First-principles data

Crystal  Symmetry  Method  Remark  Result
Tl3Y3PaS8  R-3m  r²SCAN+rVV10  -  volume of the unit cell (hexagonal axes) 1245 Å³; number of formula units Z 3; volume per atom 27.66 Å³
tin zirconium oxide SnZrO3  Amm2  GGA-PBEsol  -  volume of the unit cell (Z = 2) 143.4 Å³
calcium cobalt gold silicide CaCoAuSi2  I-4m2  SevenNet-0 (machine-learned potential)  -  volume of the unit cell (Z = 2) 170.3 Å³
S3SeSn2  P3m1  rev-vdW-DF2  -  volume of the unit cell 136.8 Å³; number of formula units Z 1
NbCo2  P63/mmc  r²SCAN  doubtful  volume of the unit cell 157.1 Å³; number of formula units Z 4; volume per atom 13.09 Å³
divanadium pentoxide  Fdd2  r²SCAN  -  volume of the unit cell 1018 Å³; number of atoms in the cell 56
barium iridium hydride Ba2IrH5  I4mm  GGA-PBEsol  -  volume of the unit cell (16 atoms) 253.3 Å³
BaKO6TaTi  R3m  r²SCAN  -  volume of the unit cell (hexagonal axes) 385.8 Å³; number of atoms in the cell 30; volume per atom 12.86 Å³